Simulation summary

At the DFT-PBEsol level, Rb$_{2}$AuH$_{5}$ [I4mm] shows a lattice constant a of 5.907 Å, a lattice constant c of 8.840 Å, a density of 4.016 g/cm³ and a mean distance to the nearest neighbour of 2.003 Å.
At the DFT-r2SCAN level, BaPt$_{2}$P$_{3}$ [P2$_{1}$/c] shows an energy of formation of -1.04 eV/atom.
According to r2SCAN+rVV10, ordered CdTe$_{0.8}$S$_{0.2}$ [R3m] has a vibrational free energy (50 K) of 19 meV/atom, a vibrational free energy (100 K) of 10 meV/atom, a vibrational free energy (200 K) of -21 meV/atom, a vibrational free energy (298 K) of -63 meV/atom, a vibrational free energy (600 K) of -238 meV/atom and a vibrational free energy (1000 K) of -529 meV/atom.
According to DFT-r2SCAN, ScInO3 [P63/mmc] has an energy above hull of 89 meV/atom, a cohesive energy of 5.75 eV/atom and a density of 5.39 g/cm³.
At the r2SCAN with HSE06 band edges level, a Ho contact to SiGe(110) (remark: 4f levels left out) shows an electron barrier of 0.556 eV and a hole barrier of 0.479 eV.
According to r2SCAN+rVV10, ordered Mg$_{0.8}$Zn$_{0.2}$Se [R3m] (at 300 K) has a cubic forces at classical thermal displacements percent of harmonic of 21, a four phonon percent of heat carrying phonons scattering of 16 and a tunnelling percent of conductivity of 1.
At the DFT-r2SCAN level, LaVO4 [P4/nbm] shows a distance to the next valence band of 0.00 eV.
At the evGW0@r2SCAN level, Rb$_{3}$NbSeTe$_{3}$ [R3m] (+2.4% biaxial strain in the (0001) plane) shows a calculated smallest direct gap of 3.009 eV.
At the r2SCAN+U level, Eu$_{2}$GdUO$_{6}$ [Fm$\bar{3}$m] shows a calculated band gap of 1.13 eV.
According to DFT-r2SCAN, Sr3GaGe3 [C2/m] has a calculated band gap of 0.00 eV.
At the DFT-r2SCAN level, SrMgPd [Pnma] shows an electron phonon coupling lambda of 0.19, a three lowest branches share of lambda of 18 %, a superconducting temperature of 0.00 K, a superconducting temperature anisotropic of 0.00 K, a Sommerfeld coefficient with phonon enhancement of 3.4 mJ/(K² mol of formula units) and a states of both spins at Fermi level of 0.40 per eV per atom.
According to mTASK, Al$_{2}$S$_{2}$IBr [P1] has a calculated band gap of 3.61 eV.
At the DFT-r2SCAN level, ordered Ta$_{1.8}$Nb$_{0.2}$O$_{5}$ [I$\bar{4}$] shows an elastic constant (C11) of 302 GPa, an elastic constant (C12) of 95.2 GPa, an elastic constant (C13) of 124 GPa, an elastic constant (C33) of 368 GPa, an elastic constant (C44) of 51.9 GPa and an elastic constant (C66) of 106 GPa.
At the r2SCAN+DMFT at 600 K with a fixed double counting level, Ti$_{2}$Mo [I4/mmm] (double counting: fixed, bands: r2scan, kelvin: 600) shows a magnetic ions' share of the states at the poorer edge of the gap by DMFT, taken as 0 if there is no gap or a wide band sets it of 0.00 %.
At the r2SCAN+U level, layered LiCrO$_{2}$ shows a field gradient Vzz (Li) of 0.034 ×10²¹ V/m², a field gradient's asymmetry (Li) of 0.08, a quadrupole coupling size (Li) of 0.032 MHz, a highest NQR line (Li) of 0.016 MHz, a field gradient Vzz (Cr) of -0.31 ×10²¹ V/m² and a field gradient's asymmetry (Cr) of 0.61.
According to DFT-HSE06, Hf$_{2}$ScN [P6$_{3}$/mmc] has an energy of formation of -0.91 eV/atom.
According to DFT-HSE06, NaCuInCl$_{6}$ [C2] has a calculated band gap of 2.91 eV.
According to r2SCAN+U, Ag3FeBr2F6 [C2] has a plasma frequency of 0.77 eV, a rms Fermi velocity of 1.08 ×10⁵ m/s, a resistivity times mean free path of 106 ×10⁻¹⁶ Ω m², a lowest plasma frequency of 0.45 eV, a highest plasma frequency of 0.94 eV and a resistivity times mean free path along best axis of 79.8 ×10⁻¹⁶ Ω m².
According to DFT-r2SCAN, Y$_{6}$AmO$_{12}$ [R$\bar{3}$] has an energy above hull of 0.0 meV/atom, a cohesive energy of 6.78 eV/atom, a density of 6.06 g/cm³ and a formation energy with spin-orbit coupling of -3.609 eV/atom.
According to r2SCAN with HSE06 band edges, a vanadium dopant on an In site in ordered In$_{0.25}$Al$_{0.75}$As [P$\bar{4}$3m] (in the growth that favours it most) has a formation energy with Fermi level in mid gap of 1.27 eV.
At the DFT-r2SCAN level, LaGa3SnS7 [P21/c] shows a distance to the next valence band of 0.00 eV.
At the DFT-r2SCAN level, Mg$_{2}$NiIr$_{3}$Sn$_{4}$ [P$\bar{4}$m2] shows an absorption of a small sphere in water (400 to 700 nm) of 20 μm²/μm³ and an absorption of a small sphere in water (700 to 1350 nm) of 5.2 μm²/μm³.
At the PBEsol+SOC level, Y$_{3}$SiN [Pm$\bar{3}$m] (on the lattice of Y3GeN) shows a density of states within about 0.2 eV of the Fermi level of 0.551 states/eV per atom.
According to DFT-r2SCAN, FeRh$_{9}$Ir$_{2}$ [P4/mmm] has a mean Bader basin volume (Fe) of 10.0 Å³, a mean Bader basin volume (Rh) of 13.8 Å³ and a mean Bader basin volume (Ir) of 15.2 Å³.
According to DFT-r2SCAN, NaCa$_{2}$InF$_{8}$ [Pmmm] has a quadrupole coupling size (Ca) of 1.30 MHz, a highest NQR line (Ca) of 0.273 MHz, a field gradient Vzz (In) of 8.27 ×10²¹ V/m², a field gradient's asymmetry (In) of 0.49, a quadrupole coupling size (In) of 154 MHz and a highest NQR line (In) of 25.2 MHz.
At the r2SCAN, with independent particles level, Ni3ZnB2 [#12] (gap: HSE06) shows a thickness for an optical density of 3 at 193 nm of 52 nm, a film's refractive index n at 193 nm of 1.72 and a film's extinction coefficient k at 193 nm of 2.06.
At the DFT-r2SCAN level, RbCeGaS4 [P21/m] shows a r2SCAN gap without the coupling of 0.53 eV.
According to r2SCAN+rVV10, C$_{9}$H$_{14}$N$_{2}$O$_{2}$S$_{2}$ [P$\bar{1}$] has an elastic constant (C24) of -2.2 GPa, an elastic constant (C25) of -1.0 GPa, an elastic constant (C26) of 0.7 GPa, an elastic constant (C34) of 6.0 GPa, an elastic constant (C35) of 0.7 GPa and an elastic constant (C36) of 1.0 GPa.
At the DFT-r2SCAN level, Hf$_{10}$VSnSb$_{4}$ [I422] shows a nearest neighbours (Hf–Hf) of 2.80 Å, a nearest neighbours (V–Sn) of 2.80 Å, a nearest neighbours (Hf–V) of 2.86 Å and a nearest neighbours (Hf–Sb) of 2.91 Å.
At the DFT-r2SCAN level, Rb2K2Hg2O [C2/m] shows a quadrupole coupling size (K) of 7.91 MHz, a highest NQR line (K) of 4.01 MHz, a field gradient Vzz (O) of 0.51 ×10²¹ V/m², a field gradient's asymmetry (O) of 0.85, a quadrupole coupling size (O) of 0.317 MHz and a highest NQR line (O) of 0.086 MHz.
At the DFT-r2SCAN level, Mg6AgIn2 [P-62m] shows a states at the Fermi level of 0.35 per eV per atom.
At the DFT-r2SCAN level, AgNbS$_{3}$ [Cmcm] (at 300 K) shows a median free path (heat carriers) of 10 nm, a median speed (heat carriers) of 2.4 km/s and a median lifetime (heat carriers) of 4.1 ps.